Computed values

Crystal & Space group & Case & Method & Remark & Result & measured \\
\hline
Fe₄TmBaO₇ & P2₁, no. 4 & - & r²SCAN & - & Curie–Weiss temperature excluding 4f moments -338 K & - \\
Pd₄PtNiMg₆ & I4/mmm, no. 139 & +1.6% strain along [001], no Poisson relaxation & HSE & - & theoretical band gap 0.00 eV & - \\
Hf₄CaN₆ & Cmcm, no. 63 & - & HSE & - & p-type Fermi surface complexity factor calculated with the HSE06 hybrid functional 2.8; HSE06 hole effective mass along the lightest direction 0.59 mₑ; HSE06 hole effective mass along the heaviest direction 10.19 mₑ; minimum vertical separation between the two highest valence bands near the VBM (HSE06) 0.00 eV; assured p-type complexity factor at the HSE06 level 2.0; assured DOS mass m_d* for holes from HSE06 2.26 mₑ & - \\
Sn₂Si₃ & Imm2, no. 44 & - & HSE & - & formation enthalpy 0.16 eV/atom & - \\
Ir₂Ca₃Si₃ & Cmcm, no. 63 & - & r²SCAN & - & absorptive part ε_2 of the interband dielectric function averaged from 800 to 2500 nm 31 & - \\
Cs4PuS4 & I-42m & - & r2SCAN+rVV10 & - & formation enthalpy -1.49 eV/atom & - \\
SnAgEr & P6₃mc, no. 186 & conduction-band electrons & HSE & - & Seebeck coefficient at 300 K and a carrier concentration of 1e+18 cm⁻³ -11 μV/K; Seebeck coefficient at 300 K and a carrier concentration of 1e+19 cm⁻³ -11 μV/K; Seebeck coefficient at 300 K and a carrier concentration of 1e+20 cm⁻³ -11 μV/K; Seebeck coefficient at 300 K and a carrier concentration of 1e+21 cm⁻³ -12 μV/K & - \\
LiThPdGe2 & I-4m2 & - & r²SCAN & - & D(E_F) with spin-orbit interaction 0.25 per eV per atom & - \\
BeB₂N₂ & P3m1, no. 156 & - & HSE & - & theoretical E_g^dir 4.56 eV & - \\
Nb₃YO₆ & R32, no. 155 & - & r²SCAN & - & shear elastic modulus 99 GPa; Young modulus 249 GPa & - \\
ZrP₂O₇ & Pnnm, no. 58 & Mn at the Zr position (Mn_Zr) & r2SCAN with HSE06 band edges & further charges may be stable; The perfect crystal gains by a distortion that a defect or a carrier set off in another calculation, so it is probably unstable at 0 K, and these numbers are for the undistorted form & 0–0 transition energy for hole capture starting from charge state -2 3.50 eV; relaxation energy E_rel (hole capture, initial charge -2) 1.55 eV; average phonon energy for hole capture in charge state -2 61 meV; classical hole capture barrier from the configuration coordinate diagram (initial charge -2) 0.62 eV; free-to-bound emission peak (radiative hole capture, initial q = -2) 1.95 eV; emission bandwidth at 300 K for hole capture by a center of charge -2 0.79 eV & - \\
Bi₂SmO₄Cl & P4/mmm, no. 123 & valence-band holes & r2SCAN with spin–orbit coupling & - & Seebeck coefficient at 900 K and a carrier concentration of 1e+18 cm⁻³ 771 μV/K; Seebeck coefficient at 900 K and a carrier concentration of 1e+19 cm⁻³ 573 μV/K; Seebeck coefficient at 900 K and a carrier concentration of 1e+20 cm⁻³ 377 μV/K; Seebeck coefficient at 900 K and a carrier concentration of 1e+21 cm⁻³ 194 μV/K & - \\
Ba2MgRuO6 & Fm-3m & - & r²SCAN & - & average partial charge on barium by Bader partitioning 1.59 e; average partial charge on magnesium by Bader partitioning 1.77 e; average partial charge on ruthenium by Bader partitioning 2.22 e; average partial charge on oxygen by Bader partitioning -1.20 e & - \\
GaAs & - & - & HSE06+D3 & - & theoretical E_g^dir 1.61 eV; theoretical band-gap energy (incl. SOC) 1.49 eV; volumetric mass density 5.44 g/cm³; energy relative to the most stable decomposition products -423 meV/atom & band gap 1.43 eV (bulk), band gap 1.43 eV (sphalerite, at Γ), density 5.3 g/cm³ (zincblende, 300 K) \\
YAgTe2 & P-421m & - & r²SCAN & - & hole Fröhlich polaron binding energy 16 meV; Fröhlich polaron binding energy E_p (electron) 16 meV & - \\
Mn₂O₄B & P2₁/c, no. 14 & - & r2SCAN+U & - & elastic constant C44 73.7 GPa; elastic constant C55 38.4 GPa; elastic constant C66 39.8 GPa; elastic constant C15 -1.2 GPa; elastic constant C25 0.9 GPa; elastic constant C35 -8.2 GPa & - \\